Formula  Space group  Case  Functional  Remark  Result
Ti₄N₃  Cmmm  -  PBEsol with the coupling to phonons  -  Sommerfeld coefficient γ 12.52 mJ/(mol K²)
VCoRuRh  Pmmm  -  r2SCAN meta-GGA  -  mean spins with what they induce (Co) 1.31 μB
CaLaAuZn  F-43m  (110) surface, 5.2 Å film  HISS+SOC  -  calculated band gap 0.00 eV
Al(111) (Fm-3m) on a SrSb₂O₆(10-11) (P-31m) substrate  -  -  r2SCAN+rVV10  this method failed a lab check: work of separation  work of separation 1.95 J/m²
La2Pd2O7  Fd-3m  -  r2SCAN meta-GGA  -  mean on site force constant (La) 212 N/m; mean on site force constant (Pd) 457 N/m; mean on site force constant (O) 179 N/m
Ca₃Zn₂Bi₄  C2/m  -  r2SCAN+rVV10  -  colour CIELAB (L*) 75; colour CIELAB (a*) -1; colour CIELAB (b*) -3; colour CIELAB (C*) 3
CaAg₄Sb₂  R-3m  -  r2SCAN meta-GGA  -  plasma frequency 2.56 eV; rms Fermi velocity 6.53 ×10⁵ m/s; resistivity times mean free path 52.2 ×10⁻¹⁶ Ω m²; lowest plasma frequency 2.47 eV; highest plasma frequency 2.61 eV; resistivity times mean free path along best axis 50.9 ×10⁻¹⁶ Ω m²
PrB₆(111) (Pm-3m) on a La₂O₃(0001) (P-3m1) substrate  -  -  r2SCAN+rVV10  -  shortest distance across 1.51 Å; interface dipole 1.15 eV
Ba₈Pd₃Au  R-3m  -  r2SCAN+rVV10  -  magnetisation 0.016 T; spin polarisation at Fermi level 29 %
CuBe2GaSe4  I-42m  -  Boltzmann equation in r2SCAN  -  share of the lattice thermal conductivity that is tunnelling between modes at 300 K by the Boltzmann equation in r2SCAN 0.66 %; ratio of the best direction's lattice thermal conductivity to the worst's at 300 K by the Boltzmann equation in r2SCAN 1.17; lattice thermal conductivity in its worst direction at 300 K by the Boltzmann equation in r2SCAN 15.25 W/(m K); mean width of the phonons, as a share of their frequency, in r2SCAN at 300 K 0.9 %; mean lattice thermal conductivity in r2SCAN at 300 K 16.96 W/(m K)
BaCd₂Ti₂O₇  Imm2  -  r2SCAN meta-GGA  -  nearest neighbours (Ti–O) 1.79 Å; nearest neighbours (Cd–O) 2.16 Å; nearest neighbours (Ba–O) 2.68 Å
NiPd4Cu5  P4/mmm  -  r2SCAN meta-GGA  -  interband ε2 (0.5 eV) 40; interband ε2 (0.75 eV) 34; interband ε2 (1 eV) 35; interband ε2 (1.25 eV) 30; interband ε2 (1.5 eV) 27; interband ε2 (2 eV) 18